DFT results

| Crystal | Symmetry | Theory | 4d orbital population per Pd atom (occupied states) | Palladium 4d band centre (filled states only, Fermi level at zero) [eV] | 3d orbital population per Cu atom (occupied states) | Copper 3d band centre (filled states only, Fermi level at zero) [eV] | 3d orbital population per Zn atom (occupied states) | Zinc 3d band centre (filled states only, Fermi level at zero) [eV] |
|---|---|---|---|---|---|---|---|---|
| Pd6CuZn2 | P42/mnm, #136 | r²SCAN | 9.5 | -2.53 | 9.8 | -2.27 | 10 | -6.96 |